First-principles data

- PRuSr in P4/nmm: r²SCAN+rVV10 unit-cell volume (6 atoms) 144.2 Å³, volume per atom 24.03 Å³
- Cr$_4$F$_{12}$Na$_3$ in R$\bar{3}$: r²SCAN+U unit cell volume (hexagonal axes) 743.9 Å³, number of formula units Z 3, volume per atom 13.05 Å³
- CoFeGa$_2$ in P4/mmm: r²SCAN unit-cell volume 48.24 Å³, number of atoms in the cell 4
- CdCuOS in P4/nmm: r²SCAN+SOC unit cell volume 129.7 Å³, number of atoms in the cell 8
- Ba2RuTaO6 in P4/mmm: r²SCAN unit cell volume 134.0 Å³, number of atoms in the cell 10
- BiBr$_2$Cl$_2$Li in Cmmm: PBE+D3(BJ) cell volume 339.6 Å³, number of atoms in the cell 12
- Mn5FeSn2 in Amm2: PBE unit cell volume (Z = 2) 220.8 Å³
- AgCu$_3$I$_4$ in P$\bar{4}$3m: PET-OMAD-S (machine-learned potential) cell volume 225.0 Å³, number of formula units Z 1, volume per atom 28.13 Å³
- Pb$_7$S$_2$Se$_2$Te$_3$ in R$\bar{3}$m: r²SCAN conventional cell volume (hexagonal axes, 42 atoms) 1293 Å³
- AlN$_5$Sc$_3$Y in Imm2: PBEsol conventional cell volume (20 atoms) 226.3 Å³
- Hf$_5$O$_2$ in C2/c: r²SCAN conventional cell volume (28 atoms) 457.5 Å³
- Mg$_2$RuZn$_6$ in C2/m: r²SCAN cell volume (Z = 2) 290.7 Å³, volume per atom 16.15 Å³